First-principles data

Formula & Symmetry & Functional & Result \\
\hline
Sc8PdCu2 & C2/m & r²SCAN & volume of the unit cell 452.4 Å³; number of formula units Z 2; volume per atom 20.56 Å³ \\
MgZn$_3$S$_2$Se$_2$ & #42 & r²SCAN & unit cell volume 701.1 Å³; number of formula units Z 4 \\
Li$_5$S$_2$Cl & #156 & r²SCAN & conventional cell volume 135.6 Å³; number of atoms in the cell 8 \\
MoWS$_2$Se$_2$ & #156 & PBE+D3(BJ) & unit cell volume 111.3 Å³; number of formula units Z 1 \\
Hg$_2$SnSe$_2$Te & #139 & LDA & cell volume 297.9 Å³; number of formula units Z 2 \\
RbSr$_3$Cu$_{11}$GaO$_{16}$ & #8 & HSE06 & unit cell volume 907.5 Å³; number of formula units Z 2; volume per atom 14.18 Å³ \\
BaCdSiSe$_4$ & #40 & r²SCAN+rVV10 & unit cell volume 817.0 Å³; number of atoms in the cell 28; volume per atom 29.18 Å³ \\
AlB2-type ZrB$_2$ & - & RPBE & unit cell volume (3 atoms) 31.32 Å³ \\
cesium strontium cadmium arsenide Cs$_2$SrCdAs$_2$ & #115 & rMS-RPBEl & unit-cell volume (6 atoms) 231.0 Å³ \\
Ga$_3$Al$_2$As$_4$P & #8 & LDA & volume of the unit cell 434.9 Å³; number of formula units Z 2 \\
Ca$_2$CdSeO$_6$ & #148 & r²SCAN & unit cell volume (hexagonal axes, Z = 3) 360.9 Å³; volume per atom 12.03 Å³ \\
anti-K2NiF4-type Ca$_4$As$_2$O & - & PBEsol & unit cell volume 309.1 Å³; number of atoms in the cell 14; volume per atom 22.08 Å³ \\